We ran r2SCAN+U on Ca4MnO5 [C2/m] and found that its conventional cell volume (20 atoms) is 263.8 Å³.
When Ca₂₆CuS₂₇ [I4/mmm] is calculated with DFT (r2SCAN), the unit cell volume (Z = 2) is 2468 Å³.
When RaPo₃ [P4/mbm] is calculated with PET-MAD-S 1.6 (machine-learned potential), the unit cell volume (Z = 2) is 329.8 Å³.
When BAl3Sb4 [R3m] is calculated with hybrid DFT (HSE06), the unit cell volume (hexagonal axes) is 635.9 Å³ and the number of formula units Z is 3.
We ran DFT (r2SCAN) on Ti₂CN [P4/mmm] and found that its unit-cell volume (4 atoms) is 39.12 Å³ and its volume per atom is 9.780 Å³.
When TiV₂Au [F4̄3m] is calculated with vdW-DF-cx, the conventional cell volume is 234.5 Å³ and the number of formula units Z is 4.
We ran DFT (PBEsol) on CsRbNiCl₅ [Imm2] and found that its unit-cell volume (Z = 2) is 479.1 Å³ and its volume per atom is 29.95 Å³.
We ran DFT (r2SCAN) on Sr8IrGa2 [C2/m] and found that its volume of the unit cell is 795.7 Å³, its number of atoms in the cell is 22 and its volume per atom is 36.17 Å³.
When Cs₂ZrI₃Cl₃ [Fmm2] is calculated with SevenNet-l3i5+D3(BJ) (machine-learned potential), the cell volume V (36 atoms) is 1382 Å³.
When AlB2-type vanadium diboride [P6/mmm] is calculated with r2SCAN+rVV10, the conventional cell volume is 23.17 Å³, the number of atoms in the cell is 3 and the volume per atom is 7.724 Å³.
When Ni₃Be₂Zn₂ [I4/mmm] is calculated with DFT (r2SCAN), the unit-cell volume (Z = 2) is 143.8 Å³.
When Nb₃TiC₂N₂ [P3m1] is calculated with DFT (PBEsol), the unit-cell volume is 83.68 Å³, the number of formula units Z is 1 and the volume per atom is 10.46 Å³.
When Lu₂NiSn [Fm3̄m] is calculated with DFT (r2SCAN), the volume of the conventional unit cell (16 atoms) is 341.9 Å³.
We ran PET-OMAD-S (machine-learned potential) on NaHg [Pm3̄m] and found that its unit cell volume (2 atoms) is 48.78 Å³.
We ran revPBE on osmium digermanide (OsGe₂) [C2/m] and found that its cell volume V is 195.1 Å³ and its number of formula units Z is 4.
When ordered In₀.₇₅Ga₀.₂₅N [P3m1] is calculated with DFT (PBEsol), the cell volume V is 115.7 Å³ and the number of atoms in the cell is 8.
We ran DFT (r2SCAN) on AsPO4 [Cmcm] and found that its cell volume is 313.5 Å³ and its number of formula units Z is 4.
When Zr₂Fe₃In₃Sn [P6₃/mcm] is calculated with DFT (PBE), the conventional cell volume is 340.6 Å³, the number of formula units Z is 2 and the volume per atom is 18.92 Å³.
When ScAg2In4 [P4/mmm] is calculated with hybrid DFT (HSE06), the volume of the unit cell is 155.9 Å³ and the number of atoms in the cell is 7.
When TlLiMg3O4 [Cm] is calculated with BEEF-vdW, the unit cell volume is 237.0 Å³ and the number of formula units Z is 2.
We ran r2SCAN+rVV10 on Tl₂Pb₃Se₄ [P3̄m1] and found that its cell volume V is 267.7 Å³ and its number of atoms in the cell is 9.
We ran DFT (PBEsol) on yttrium ruthenate (Y₂Ru₂O₇) [Fd3̄m] (remark: doubtful) and found that its cell volume (88 atoms) is 1021 Å³.
We ran DFT-LDA on Y₂Ga₂AlInN₆ [P1] and found that its cell volume V (12 atoms) is 159.6 Å³.
When Cd₃Zn₂STe₄ [Cm] is calculated with hybrid DFT (HSE06), the unit cell volume is 610.8 Å³ and the number of formula units Z is 2.
We ran DFT (PBEsol) on AlInO₃ [R32] and found that its unit cell volume (hexagonal axes) is 317.7 Å³ and its number of formula units Z is 6.
When Sn₃S₅ [C2/m] is calculated with r2SCAN+rVV10, the conventional cell volume (Z = 4) is 778.2 Å³.
We ran r2SCAN+rVV10 on L12 TiPd₃ [Pm3̄m] and found that its unit cell volume (4 atoms) is 58.65 Å³.
When TaWMoAs2P [Cm] is calculated with SevenNet-l3i5 (machine-learned potential), the conventional cell volume (24 atoms) is 393.1 Å³.
We ran r2SCAN+rVV10 on CaMg2 [P63/mmc] and found that its conventional cell volume (Z = 4) is 336.8 Å³.
We ran DFT (PBEsol) on Si₂GeO₆ [C222] and found that its unit cell volume (18 atoms) is 267.6 Å³.
We ran DFT (r2SCAN) on ScAl₅N₅ [P3m1] and found that its volume of the conventional unit cell is 751.7 Å³ and its number of atoms in the cell is 66.
We ran EAM (force field) on δ-Pd₂Al₃ [P3̄m1] and found that its conventional cell volume (Z = 1) is 88.49 Å³.